Computed values

Calculations on Ca1 Si2 Te6 Y1 in R3 with r2SCAN+rVV10 yield a shear modulus μ of 8 GPa and a modulus of elasticity in tension of 22 GPa.
With r2SCAN, we obtain for intermetallic ZrNiZn₄ in Pmma a g(E_F) of 0.47 per eV per atom.
With r2SCAN, we obtain for intermetallic Ag₅Au₆Bi in Immm a (ρλ)_max (worst transport axis) of 16.2 ×10⁻¹⁶ Ω m².
Calculations on NbGa in I41/amd with r2SCAN yield a cell parameter a of 3.652 Å, a length of lattice vector c of 19.79 Å, a ρ_calc of 8.185 g/cm³, an average distance from each atom to its closest neighbor of 2.528 Å and a mean interatomic distance between gallium and its 9 nearest neighbouring atoms of 2.679 Å.
With HSE06, we obtain for Cs1 O3 Sb1 in R-3 a calculated band-gap energy of 4.38 eV.
Calculations on β-Ga₂O₃(001) covered by PdSn with r2SCAN with HSE06 band edges (remark: this method failed its lab check) yield a Schottky barrier Φ_n of 1.37 eV and a Schottky barrier Φ_p of 2.81 eV.
Calculations on electron transport in Ba1 H2 O10 V2 Zn3 in R-3m with r2SCAN + spin-orbit coupling yield a Seebeck coefficient (1e+18 cm⁻³ doping, 300 K) of -714 uV/K, a Seebeck coefficient (1e+19 cm⁻³ doping, 300 K) of -516 uV/K, a Seebeck coefficient (1e+20 cm⁻³ doping, 300 K) of -319 uV/K and a Seebeck coefficient (1e+21 cm⁻³ doping, 300 K) of -129 uV/K.
With r2SCAN, we obtain for PtAuZn2 in Cmmm a CIELAB lightness L* of 82, an a* of 1, a b* of 13 and a C* value in CIELAB color space of 14.
Calculations on CaCuV₂O₇ (calcium copper vanadium oxide) in P2/c with r2SCAN+U yield a minimum V–O interatomic distance of 1.63 Å, a minimum Cu–O interatomic distance of 1.92 Å and a minimum Ca–O interatomic distance of 2.28 Å.
With HSE06, we obtain for Cs₂GaTiCl₆ (cesium gallium titanium chloride) in Immm a calculated band-gap energy of 2.78 eV.
With r2SCAN+rVV10, we obtain for Au2 Br1 Cs4 H1 in P2/m a hydrogen electric field gradient (V_zz) of -0.007 ×10²¹ V/m², a H-site field-gradient asymmetry parameter of 0.18, an unsigned quadrupole coupling constant (QCC) of H of 0.0005 MHz, a position of the highest-frequency peak in the hydrogen NQR spectrum of 0.0004 MHz, a bromine electric field gradient (V_zz) of 0.70 ×10²¹ V/m² and a Br-site field-gradient asymmetry parameter of 0.72.
Calculations on the Si(100) (Fd-3m)/MgO(100) (Fm-3m) heterojunction with r2SCAN+rVV10 with HSE06 band edges yield a valence band offset (Si relative to MgO) of 3.17 eV and a conduction band offset (Si relative to MgO) of -2.41 eV.
With MACE-MPA-0 (machine-learned potential), we obtain for As1 Cl5 Rb2 in I4mm a heat of formation of -1.49 eV atom⁻¹.
With r2SCAN with HSE06 band edges, we obtain for In on Cd's site in CdGa4As4Se in R3m (in the growth that favours it most) a formation energy for E_F in the middle of the band gap of -0.07 eV.
With HSE06+D3(BJ), we obtain for C2 Cu1 N2 Te2 in P-1 a calculated band-gap energy of 0.00 eV.
Calculations on Cs₂KTlBr₆ (cesium potassium thallium bromide) in Fm-3m with r2SCAN + spin-orbit coupling yield a valence-band spin splitting Δ_v of 0.00 meV, a valence-band spin-splitting coefficient α of 0.00 eV Å, a conduction-band spin splitting of 0.00 meV and a conduction-band spin-splitting constant α of 0.00 eV Å.
Calculations on the (110) surface of thiospinel CoRh2S4 in Fd-3m (ending in S over Rh, from the bulk band edges) with HSE06 yield a surface electron affinity (EA) of 4.61 eV.
With HSE06, we obtain for Ba 3d5/2 in barium yttrium oxide in Pnma a binding energy below the valence band edge of 773.08 eV.
With r2SCAN+rVV10, we obtain for Li₇Cu₂N₃ (lithium copper nitride) in R-3m a volume of 10.6 Å3/atom.
Calculations on GdCrVO₆ (gadolinium chromium vanadium oxide) in Cc with r2SCAN+U yield a net spin moment of 1.00 μB/atom.
Calculations on TaMnSi (tantalum manganese silicide) in Amm2 with r2SCAN yield a K_0 of 168 GPa.
Calculations on the Rh 3d core level of C15 LaRh2 in Fd-3m (reference: rhodium, in space group 225) with r2SCAN yield a core-electron binding energy (CEBE) measured from the Fermi level of 306.59 eV, a ΔBE of -0.61 eV, an initial-state BE shift of -0.84 eV and a final-state relaxation component of ΔBE of 0.23 eV.
With HSE06, we obtain for Zr on Sb's site in Sb2Te3 in C2/m (site 4i at 0.24 0 0.68) an ε(+1/0) − E_v of 0.52 eV and a donor ionization energy (+1/0) of 0.00 eV.
Calculations on Fr2KHoCl6 in Fm-3m with r2SCAN+rVV10 yield an energy separation between the two highest valence bands of 0.00 eV.